First-principles data

ZnCdSe2 in R3m by WC → volume of the unit cell (hexagonal axes) 619.7 Å³, number of formula units Z 6
Hf5Sn4 in P63/mcm by r²SCAN → volume of the conventional unit cell (Z = 2) 388.4 Å³
Ba4BiTe2I in I4/mmm by LDA → volume of the unit cell (Z = 2) 662.5 Å³
CuAl3Se5 in P1 by r²SCAN → unit cell volume (9 atoms) 210.9 Å³
WNiSi2 in Cm by PBEsol → unit cell volume (Z = 2) 102.0 Å³
Mg6AuAg in I4/mmm by BLYP → conventional cell volume (16 atoms) 339.1 Å³
B2 TiOs in Pm-3m by r²SCAN → volume of the unit cell 29.24 Å³, number of formula units Z 1
Ca4SbAsO in I4mm by r²SCAN → volume of the unit cell (Z = 2) 339.6 Å³
RbNdF4 in Pnma by r²SCAN → unit cell volume 384.7 Å³, number of atoms in the cell 24, volume per atom 16.03 Å³
TaMo8 in I4/mmm by EAM (force field) → cell volume V 284.9 Å³, number of formula units Z 2
Zn2As2O7 in C2/c by r²SCAN → volume of the unit cell 1616 Å³, number of formula units Z 12, volume per atom 12.24 Å³
ReIrSi3 in P-4c2 by r²SCAN → unit cell volume 287.8 Å³, number of formula units Z 4, volume per atom 14.39 Å³
Sc4PtNi2Ga in R-3m by r2SCAN+rVV10 → unit cell volume (hexagonal axes, 24 atoms) 402.9 Å³
Ca3Zn3BiP2H3 in R3 by PET-OMat-S (machine-learned potential) → cell volume V (hexagonal axes, Z = 3) 645.2 Å³, volume per atom 17.92 Å³
C2H2N2S2 in Pbca by rVV10 → unit cell volume (64 atoms) 895.4 Å³
Pu(OH)2Cl in P21/m by r²SCAN → unit cell volume 151.8 Å³, number of atoms in the cell 12
AuRhIn2 in P4/mmm by SevenNet-0 (machine-learned potential) → unit-cell volume (Z = 1) 74.65 Å³, volume per atom 18.66 Å³
Rb2S in P63/mmc by HSE06+D3 → unit cell volume (6 atoms) 216.3 Å³, volume per atom 36.05 Å³
Cu4CdZnSn2S8 in P-42m by r²SCAN → conventional cell volume 327.8 Å³, number of formula units Z 1
O1-NiO2 by r2SCAN+rVV10 → unit cell volume (Z = 1) 28.76 Å³, volume per atom 9.588 Å³
Au3Ag2In in P-6m2 by LDA → volume of the conventional unit cell (Z = 1) 103.4 Å³
BaCaHgAs2 in Cmc21 by PET-MAD-S 1.6 (machine-learned potential) → unit cell volume 567.3 Å³, number of atoms in the cell 20
Cd2SnPbAs4 in I-42m by r²SCAN → unit cell volume (Z = 2) 466.6 Å³, volume per atom 29.16 Å³
Cs3Sr2PbBr9 in P-3m1 by r2SCAN+rVV10 → volume of the unit cell (15 atoms) 618.8 Å³
InB3P2As2 in Amm2 by HSE12s → unit cell volume 255.5 Å³, number of formula units Z 2, volume per atom 15.97 Å³
Fe3CoB4 in Pmn21 by MACE-MPA-0 (machine-learned potential) → unit cell volume (Z = 2) 124.0 Å³
wurtzite InN by GFN1-xTB (tight binding) → unit cell volume (Z = 2) 69.67 Å³, volume per atom 17.42 Å³
HgSn2ZnTe4 in C2/m by HSE06 → unit-cell volume 457.7 Å³, number of formula units Z 2
HfTe3 in P-1 by r2SCAN+D3(BJ) → cell volume (Z = 2) 232.7 Å³, volume per atom 29.08 Å³
LiO in P-62m by AM05 → unit cell volume (12 atoms) 100.7 Å³, volume per atom 8.391 Å³
HfMoCN in P3m1 by PET-MAD-S 1.6 (machine-learned potential) → unit cell volume (Z = 1) 43.32 Å³
Al4GaN3As2 in P1 by PET-OMat-S+D3(BJ) (machine-learned potential) → cell volume (Z = 1) 144.9 Å³